DFT results

At the r2SCAN + SOC level, Ag4TeSe2 (P1) shows a VB spin splitting of 19 meV and a SOC-induced conduction-band spin splitting of 12 meV.

At the r2SCAN+rVV10 level, AlMgPt2 (I4/mmm, #139) shows an average volume per atom of 14.6 Å³/atom.

At the r2SCAN+rVV10 level, C10H14 (P21/c, #14) shows an elastic modulus c46 of 0.8 GPa.

According to PBEsol, As5ScY4 (I4/m, #87) has a bulk modulus B_0 of 84 GPa.

According to HSE06 + SOC, Sb2Te3 (C2/m, #12) has a thermopower S (undoped, T = 300 K) of -24 μV K⁻¹, a thermopower S (undoped, T = 600 K) of -39 μV K⁻¹ and a thermopower S (undoped, T = 900 K) of -50 μV K⁻¹.

At the r2SCAN+U level, FeVF6 (R-3) shows a V_zz(Fe) of -0.71 ×10²¹ V/m², a Fe-site field-gradient asymmetry parameter of 0.01, a V_zz(V) of 7.95 ×10²¹ V/m², a V-site field-gradient asymmetry parameter of 0.00, an absolute value of eQV_zz/h at the vanadium nucleus of 9.99 MHz and a highest pure quadrupole resonance frequency of vanadium of 2.14 MHz.

At the MS-PBEl level, SSc4Se3Te2 (R3m, #160) shows a reciprocal of the direction-averaged inverse hole effective mass of 0.476 mₑ.

At the PBEsol level, Hf2Ir6Pt3Zr (C2/m, #12) (+1.5% (001) biaxial strain) shows a lowest q = 0 optical phonon frequency ν_opt (minus sign if imaginary) of 88.27 cm-1.

At the HSE06 level, interstitial H in Ra2SrSe3 (P-3m1) shows a (+/−) CTL above the VBM of 1.70 eV and a (+/−) CTL below the CBM of 1.26 eV.

According to r2SCAN+U, Fe5Ti3O12 (P1) has an E_above_hull of 20 meV atom⁻¹ and a density ρ of 4.88 g/cm^3.

At the r2SCAN+U+rVV10 level, Ni(NO3)2·2H2O (P21/c) shows an E_above_hull of 0.0 meV atom⁻¹ and a density ρ of 2.68 g/cm^3.

According to r2SCAN+rVV10, Br8CsInPb2 (P-1, #2) has an E_above_hull of 27 meV atom⁻¹, an atomization energy per atom of 3.00 eV/atom, a density ρ of 5.23 g/cm^3 and an E_form (SOC) of -1.163 eV/atom.

According to r2SCAN, Sc5Au (C2/m) has a 3d orbital population per Sc atom (occupied states) of 1.9, a centre of gravity of the occupied Sc 3d states with respect to the Fermi energy of -1.00 eV, a 5d orbital population per Au atom (occupied states) of 9.5 and a centre of gravity of the occupied Au 5d states with respect to the Fermi energy of -5.33 eV.

At the r2SCAN+rVV10 level, Cu2MoSe4 (I-42m, #121) shows a vertical distance between the top and bottom atoms of a layer of 2.80 Å, a monolayer strain on release from the crystal of 0.0 %, a repeat distance per layer in the bulk of 5.37 Å and a shortest interlayer contact of 3.75 Å.

At the r2SCAN+U level, FeO5PaTl (P-1, #2) shows a net magnetization of 0.00 μB per atom.

At the PET-OMAD-S (machine-learned potential) level, V6RuMo (P4/mmm) (remark: without LO-TO splitting) shows a highest optical phonon frequency at Γ of 307 cm-1.

At the r2SCAN level, Cu3Zn13 (Amm2) shows a Re(ε) at 633 nm of 0.01 and an imaginary dielectric function ε_2(633 nm) of 38.

According to r2SCAN+rVV10, V3Sn(110) (Pm-3n) deposited on RuAl(110) (Pm-3m) has a work of separation W_sep of 5.50 J m⁻², a shortest interfacial contact distance of 2.24 Å and a work function of V3Sn minus that of RuAl of -0.97 eV.

According to SG4, Ta3Co5 (Cmmm) (at 16 GPa) has an average volume per atom of 12.1 Å³/atom.

At the HISS level, the (010) surface of KAuCdS2 (P2/c) (5.3 Å film) shows a calculated band gap of 3.39 eV.

According to r2SCAN+rVV10, C6H4BrHgNO2 (C2/c, #15) has a V_zz(N) of -4.92 ×10²¹ V/m², an absolute value of eQV_zz/h at the nitrogen nucleus of 2.43 MHz, a highest pure quadrupole resonance frequency of nitrogen of 1.90 MHz, a V_zz(Br) of -27.1 ×10²¹ V/m² and a Br-site field-gradient asymmetry parameter of 0.65.

According to r2SCAN, Co2CuZr2 (Immm, #71) has a bulk modulus B_0 of 145 GPa.

According to r2SCAN+rVV10, AuSn(0001) (P63/mmc) deposited on GdNbO4(010) (C2/c) (remark: this method failed a lab check: work of separation) has a work of separation W_sep of 0.29 J m⁻².

At the HSE12 level, CMo2Si (P63/mmc, #194) (in the Ti2CSi lattice) shows a D(E) averaged from about 0.2 eV below to about 0.2 eV above E_F of 0.446 states/eV per atom.

According to r2SCAN+U, NiO6Sr2W (I4/m, #87) has a splitting between the top valence band and the next same-spin band of 0.13 eV.

At the r2SCAN+rVV10 level, BaGeP (P21/m, #11) shows a 5p orbital population per Ba atom (occupied states) of 6.0, a centre of gravity of the occupied Ba 5p states with respect to the Fermi energy of -13.15 eV, a 4s orbital population per Ge atom (occupied states) of 1.5, a centre of gravity of the occupied Ge 4s states with respect to the Fermi energy of -8.65 eV, a 4p orbital population per Ge atom (occupied states) of 2.8 and a 3p orbital population per P atom (occupied states) of 4.3.

According to r2SCAN+rVV10, C2H3O7PU (P21/c) has an in-plane effective electron mass m*_e,∥ of 5.0 mₑ, an electron DOS mass m_de of 9.0 mₑ, an effective density of states for electrons at T = 300 K of 6.8e+20 per cm³, an energy offset of the second conduction band from the first of 0.00 eV, a m_h of 44 mₑ and an intralayer hole effective mass of 35 mₑ.

At the r2SCAN level, BaFeOsP2 (I-4m2, #119) shows a formation enthalpy of -0.79 eV/atom.

At the r2SCAN level, Li4PbTl3 (I4/mmm, #139) shows an average volume per atom of 21.0 Å³/atom.

At the r2SCAN+rVV10 level, CaLa2MgO (P4/mmm, #123) shows a lightness (L*) of 80, a CIE 1976 a* coordinate of 0.00, a b* of 3 and a CIE 1976 a,b chroma of 3.

At the r2SCAN+rVV10 level, Ba3CaPt2 (C2/m) shows a calculated band gap of 0.00 eV.

According to r2SCAN, Sc2RuC2 (P4/mbm) (remark: metallic, and in good metals electrons carry most of the heat) has a bulk-to-shear modulus ratio of 1.42, a longitudinal sound velocity of 8.10 km s⁻¹, a transverse sound velocity of 4.88 km s⁻¹, a mean sound velocity v_m of 5.39 km s⁻¹, a Debye temperature of 714 K and an amorphous limit of the lattice thermal conductivity of 2.0 W/m-K.